Simulation summary

InGaPSb (P4mm) by GGA-PBEsol => lowest optical-branch frequency at the BZ center (negative for an imaginary mode) 19.72 1/cm
CsCl-type LiAg (Pm-3m), -1% (110) biaxial strain by GGA-PBEsol => lowest optical-branch frequency at the BZ center (negative for an imaginary mode) 335.8 1/cm, EPC constant λ 0.390, mean free path of electrons at 300 K 14.83 nm